First-principles data

Q: What does r2SCAN+SOC give for orthorhombic Cu2InSn (space group #38) (remark: doubtful: it includes the strain energy of another functional's geometry)?
A: The energy relative to the Pmmn phase is 50.15 meV/atom.

Task: estimate the r2SCAN+rVV10 result for orthorhombic Cs2Bi2ZnS5 (space group #62).
Answer: energy separation between the two highest valence bands 0.00 eV